* Ir<sub>2</sub>CoTi<sub>3</sub> (P4/mmm): r2SCAN meta-GGA states at the Fermi level 0.69 per eV per atom